r²SCAN+rVV10 predicts that Au1 Ba1 Se3 in P21/m (remark: elastically unstable) has a single-crystal elastic constant C44 of 9.9 GPa, a single-crystal elastic constant C55 of 6.8 GPa, a single-crystal elastic constant C66 of -2.3 GPa, a single-crystal elastic constant C15 of -1.1 GPa, a single-crystal elastic constant C25 of -6.7 GPa and a single-crystal elastic constant C35 of -11.6 GPa.

r²SCAN+rVV10 predicts that Bi1 Sb3 Te3 in R-3m has a single-crystal elastic constant C11 of 81.0 GPa, a single-crystal elastic constant C12 of 21.8 GPa, a single-crystal elastic constant C13 of 21.9 GPa, a single-crystal elastic constant C33 of 34.9 GPa, a single-crystal elastic constant C44 of 26.3 GPa and a single-crystal elastic constant C14 of -14.1 GPa.